Calculated properties

BaAg4Te3 (space group Cm) by r2SCAN+rVV10 → conventional cell volume (16 atoms) 449.6 Å³, volume per atom 28.10 Å³
Nb$_{2}$SC MAX phase by PET-MAD-S 1.6 (machine-learned potential) → conventional cell volume (Z = 2) 111.8 Å³
Ti$_{2}$Co$_{4}$GeAl (space group P4/mmm) by PBEsol → conventional cell volume (8 atoms) 95.96 Å³
BaCa$_{2}$Au$_{4}$ (space group Immm) by r2SCAN → conventional cell volume 372.7 Å³, number of atoms in the cell 14, volume per atom 26.62 Å³
LiBaCoH$_{6}$ (space group F$\bar{4}$3m) by MACE-MPA-0 (machine-learned potential) → conventional cell volume (36 atoms) 422.9 Å³
ZnSi$_{3}$ON$_{4}$ (space group C2/m) by r2SCAN → conventional cell volume (36 atoms) 403.9 Å³
In9 Mn3 Y1 (space group #12) by SevenNet-0 (machine-learned potential) → conventional cell volume 581.8 Å³, number of atoms in the cell 26
Li$_{2}$Be$_{2}$O$_{3}$ (space group I2$_{1}$3) by HSE06 → conventional cell volume 256.8 Å³, number of atoms in the cell 28
Ir2PtCo3 (space group P4/mmm) by PBEsol → conventional cell volume (Z = 1) 74.30 Å³, volume per atom 12.38 Å³
Pb$_{6}$SeS$_{3}$Te$_{2}$ (space group C2) by PBEsol → conventional cell volume (Z = 2) 688.1 Å³
Be4SO3 (space group Amm2) by optB86b-vdW → conventional cell volume (16 atoms) 144.0 Å³
Ru$_{3}$Sn$_{7}$ (space group Im$\bar{3}$m) by r2SCAN+D3 → conventional cell volume (Z = 4) 817.6 Å³, volume per atom 20.44 Å³